{"compound": "SrAg(SeO3)2", "space_group": "C2/c", "system": "at 600 K", "method": "r²SCAN", "cubic forces at classical thermal displacements percent of harmonic": 24, "four phonon percent of heat carrying phonons scattering": 29, "tunnelling percent of conductivity": 33}
{"compound": "tetragonal ordered ZnSn0.5Ge0.5P2", "space_group": "I-4", "system": "at T = 300 K", "method": "r²SCAN", "cubic forces at classical thermal displacements percent of harmonic": 16, "four phonon percent of heat carrying phonons scattering": 10, "tunnelling percent of conductivity": 0.00}
{"compound": "orthorhombic Na2Mg2FeH8 (sodium magnesium iron hydride)", "space_group": "Pbam", "system": "at T = 300 K", "method": "r²SCAN", "cubic forces at classical thermal displacements percent of harmonic": 20, "tunnelling percent of conductivity": 6}
{"compound": "BaSi(BO3)2", "space_group": "R-3", "system": "at 600 K", "method": "r²SCAN", "cubic forces at classical thermal displacements percent of harmonic": 17, "four phonon percent of heat carrying phonons scattering": 15, "tunnelling percent of conductivity": 14}
{"compound": "monoclinic Ca5MnO6 (calcium manganese oxide)", "space_group": "C2/m", "system": "at T = 300 K", "method": "r2SCAN+U", "cubic forces at classical thermal displacements percent of harmonic": 14, "four phonon percent of heat carrying phonons scattering": 19}
{"compound": "tetragonal ordered ZnGe0.5Si0.5P2", "space_group": "I-4", "system": "at T = 600 K", "method": "r²SCAN", "cubic forces at classical thermal displacements percent of harmonic": 22, "four phonon percent of heat carrying phonons scattering": 12, "tunnelling percent of conductivity": 1}
{"compound": "tetragonal AgAlSiS4", "space_group": "I-4", "system": "at T = 600 K", "method": "r²SCAN", "cubic forces at classical thermal displacements percent of harmonic": 25, "four phonon percent of heat carrying phonons scattering": 27, "tunnelling percent of conductivity": 17}
{"compound": "orthorhombic dichromium pentoxide", "space_group": "Pmmn", "system": "at T = 300 K", "method": "r2SCAN+U+rVV10", "cubic forces at classical thermal displacements percent of harmonic": 15, "four phonon percent of heat carrying phonons scattering": 19, "tunnelling percent of conductivity": 4}
{"compound": "trigonal Fe2Co3Ge (iron cobalt germanide)", "space_group": "P-3m1", "system": "at T = 600 K", "method": "r²SCAN", "cubic forces at classical thermal displacements percent of harmonic": 19, "four phonon percent of heat carrying phonons scattering": 25, "tunnelling percent of conductivity": 3}
{"compound": "monoclinic ordered CdSiAs0.5P1.5", "space_group": "C2", "system": "at T = 300 K", "method": "r²SCAN", "cubic forces at classical thermal displacements percent of harmonic": 17, "four phonon percent of heat carrying phonons scattering": 9, "tunnelling percent of conductivity": 1}
{"compound": "tetragonal CuInGa4Te8 (copper indium gallium telluride)", "space_group": "P-42m", "system": "at T = 600 K", "method": "r2SCAN+rVV10", "cubic forces at classical thermal displacements percent of harmonic": 28, "four phonon percent of heat carrying phonons scattering": 16, "tunnelling percent of conductivity": 6}
{"compound": "Mg3Hf2ZrN6", "space_group": "C2/m", "system": "at 600 K", "method": "r²SCAN", "cubic forces at classical thermal displacements percent of harmonic": 16, "four phonon percent of heat carrying phonons scattering": 12, "tunnelling percent of conductivity": 11}